laffittite (HgAgAsS₃) by r2SCAN+SOC → undoped conductivity over relaxation time (best conducting, 900 K) 0.0011 ×10¹⁸ per Ω m s, undoped conductivity over relaxation time (second, 900 K) 0.00082 ×10¹⁸ per Ω m s, undoped conductivity over relaxation time (third, 900 K) 0.00054 ×10¹⁸ per Ω m s
VTaAg₆S₈ [P-4m2, No. 115] by HSE06+SOC → undoped conductivity over relaxation time (900 K) 0.00016 ×10¹⁸ per Ω m s